Calculated properties

r2SCAN0 run on SiGeO₄ in Cc, (001) in-plane biaxial strain of +0.8% finished: computed min. direct gap = 7.822 eV
DFT-r2SCAN run on Al₂CaC₂ in P3̄m1, (0001) in-plane biaxial strain of -1.2% finished: computed min. direct gap = 2.220 eV
DFT-HSE06 run on SnGeO₄ in I4̄ finished: computed min. direct gap = 4.954 eV, G_Hill = 12.38 GPa, Young's modulus E in the Hill approximation = 31.00 GPa, elastic constant C11 = 47.65 GPa, elastic constant C12 = -2.67 GPa, elastic constant C13 = 16.50 GPa
DSH run on Nb₂CdO₆ in C2/m, (001)-plane biaxial strain: -3.6%, cell clamped out of plane finished: computed min. direct gap = 5.758 eV, optical transition energy (median) = 10.53 eV
evGW@r2SCAN run on Ge₃SiC₄ in P6̄m2 finished: computed min. direct gap = 2.241 eV
DFT-HSE06 run on SrBa₂I₆ in P6̄2m, uniaxial [112̄0] strain of +1.6% finished: computed min. direct gap = 3.777 eV, elastic strain energy = 0.675 meV/atom, applied uniaxial stress (σ > 0 for tension) = 0.314 GPa
DFT-PBEsol run on CaSiN₂ in Cmce finished: computed min. direct gap = 2.175 eV; vs lab value: CaSiN2 (orthorhombic, Pbca): optical gap 4.16 eV (approximate value, diffuse reflection spectrum)
DFT-HSE06 run on LaNaSe₂ in R3̄m finished: computed min. direct gap = 3.479 eV
DD-RSH-CAM run on PbIn₂BaCl₆ in R3, at the lattice parameters of SrIn₂PbCl₆ finished: computed min. direct gap = 4.710 eV
rSCAN run on HgPb₂S₂Cl₂ in C2/m, (001) in-plane biaxial strain of +3% finished: computed min. direct gap = 2.658 eV
evGW0@r2SCAN run on ZrSiS₄ in I4₁/amd, at a pressure of 1 GPa finished: computed min. direct gap = 2.962 eV
DFT (LDA) run on CsNa2I3 in P-3m1 finished: computed min. direct gap = 3.466 eV
N12-SX run on RbPtO6I in P312, +0.8% biaxial strain in the (11-20) plane finished: computed min. direct gap = 3.933 eV
N12-SX run on ZrCaO₃ in P4/mbm finished: computed min. direct gap = 5.140 eV, optical transition energy (median) = 10.06 eV
DD-r2SCANH run on wurtzite-stannite Cu₂CdSiS₄, at the lattice parameters of MnCu₂SiS₄ finished: computed min. direct gap = 2.554 eV; vs lab value: unstrained Cu2CdSiS4 (orthorhombic, Pmn21): band gap 2.45 eV
optB88-vdW run on CO₂ in Pna2₁ finished: computed min. direct gap = 8.117 eV
mBJ run on CaK₂H₃F in Immm, (001) in-plane biaxial strain of -1% finished: computed min. direct gap = 5.740 eV
DD-r2SCANH run on AlGaS2Se in Cmc21, -0.8% biaxial strain in the (010) plane finished: computed min. direct gap = 3.827 eV
v2-sregTM run on Ba₃P₂ in P3̄m1 finished: computed min. direct gap = 0.541 eV
PBEsol0 run on AlIn₄PAs₄ in R3m, uniaxial [112̄0] strain of -3% finished: computed min. direct gap = 1.454 eV, elastic strain energy = 7.084 meV/atom, applied uniaxial stress (σ > 0 for tension) = -2.941 GPa
DSH run on cubic GaN, at a pressure of 12 GPa finished: computed min. direct gap = 3.840 eV; vs lab value: GaN (zincblende, F-43m) at ambient pressure: band gap 3.3 eV (low temperature)
DFT-r2SCAN run on InLiSSe in I2₁2₁2₁, uniaxial [100] strain of +3% finished: computed min. direct gap = 2.370 eV
DFT-HSE06 run on TiBaS₄(001) in C2/c, 13.9 Å thick layer finished: computed min. direct gap = 2.421 eV
DFT-HSE06 run on SrBaF4 in R-3m finished: computed min. direct gap = 8.790 eV
HSE06+D3 run on Y₂H₂ClI₃ in P3m1 finished: computed min. direct gap = 4.162 eV
HSE06+D3 run on CuC₄N₃ in Ima2 finished: computed min. direct gap = 4.187 eV
MS2 run on wurtzite AlAs in P6₃mc, at a pressure of 1 GPa finished: computed min. direct gap = 2.342 eV; vs lab value: AlAs (phase not stated) at ambient pressure: smallest direct gap 3.1 eV (2 K)
DD-r2SCANH run on BaAl4O7 in C2/c finished: computed min. direct gap = 7.356 eV
rVV10 run on C₄H₅N₃O₂ in P1, uniaxial [010] strain of +1% finished: computed min. direct gap = 2.035 eV
r2SCAN+D3(BJ) run on SnTiO₄ in I4₁/amd, at the lattice parameters of HfSnO₄ finished: computed min. direct gap = 2.928 eV
MN12-SX run on Ba₂KRbSb₂ in P6̄m2 finished: computed min. direct gap = 0.896 eV
B3LYP run on MoSnS2Te2 in C2 finished: computed min. direct gap = 1.651 eV